{"formula": "silver fluoborate (AgBF4)", "sg": "Cmcm", "xc": "r2SCAN", "cell volume V (Z = 4) [Å³]": 320.4}
{"formula": "IrLaSi3", "sg": "I4mm", "xc": "MACE-MPA-0 (machine-learned potential)", "cell volume V [Å³]": 183.2, "number of atoms in the cell": 10}
{"formula": "MgCa3O4", "sg": "Cmmm", "xc": "r2SCAN", "cell volume V (16 atoms) [Å³]": 204.6}
{"formula": "Sn3I4Cl2", "sg": "Pnma", "xc": "rev-vdW-DF2", "cell volume V [Å³]": 1242, "number of formula units Z": 4}
{"formula": "ZrMgCu2Se4", "sg": "I-42m", "xc": "PBE", "cell volume V (16 atoms) [Å³]": 392.8}
{"formula": "C14H24Sn2", "sg": "C2/m", "xc": "HSE06+D3", "cell volume V [Å³]": 872.2, "number of formula units Z": 2}
{"formula": "K2NiBr6", "sg": "P21/c", "xc": "r2SCAN+rVV10", "cell volume V [Å³]": 541.3, "number of atoms in the cell": 18}
{"formula": "Bi3SbTe6", "sg": "R3m", "xc": "PBE+D3", "cell volume V (hexagonal axes) [Å³]": 1032, "number of atoms in the cell": 30}
{"formula": "rock-salt platinum monohydride", "xc": "PBEsol", "cell volume V [Å³]": 71.24, "number of atoms in the cell": 8}
{"formula": "La2Zn6SiGe", "sg": "Amm2", "xc": "HISS", "cell volume V (20 atoms) [Å³]": 384.1, "volume per atom [Å³]": 19.20}
{"formula": "TiSi3O8", "sg": "R3m", "xc": "SevenNet-l3i5 (machine-learned potential)", "cell volume V (hexagonal axes) [Å³]": 684.5, "number of atoms in the cell": 36}
{"formula": "AgBaAsS4", "sg": "I-4", "xc": "r2SCAN+rVV10", "cell volume V (14 atoms) [Å³]": 408.4, "volume per atom [Å³]": 29.17}
{"formula": "BiNbTiZr5", "sg": "Amm2", "xc": "PBEsol", "cell volume V [Å³]": 337.0, "number of formula units Z": 2}
{"formula": "ScZrRuAu", "sg": "P4mm", "xc": "vdW-DF3-opt2", "cell volume V (4 atoms) [Å³]": 72.26}
{"formula": "AgAuBaGe2", "sg": "I-4m2", "xc": "PBEsol", "cell volume V [Å³]": 220.7, "number of formula units Z": 2, "volume per atom [Å³]": 22.07}
{"formula": "PtZrHfSe6", "sg": "Cm", "xc": "rVV10", "cell volume V (Z = 2) [Å³]": 444.7}